DFT results

We ran r2SCAN+rVV10 on triclinic C18H18ClFeN (space group P-1) and found that its energy above the convex hull is 211 meV per atom, its cohesive energy of the solid is 4.93 eV per atom and its density ρ is 1.62 g/cc.
We ran r2SCAN+rVV10 on hexagonal Na3Ba3AsP2 (space group P-62m) and found that its energy above the convex hull is 0.0 meV per atom, its cohesive energy of the solid is 3.27 eV per atom and its density ρ is 3.99 g/cc.
We ran r2SCAN+rVV10 on monoclinic C21H14N2O (space group P2_1) and found that its energy above the convex hull is 165 meV per atom, its cohesive energy of the solid is 5.50 eV per atom and its density ρ is 1.39 g/cc.
When tetragonal Na4PuMo4O16 (space group I4_1/a) is calculated with r2SCAN+U, the energy above the convex hull is 0.0 meV per atom and the density ρ is 4.33 g/cc.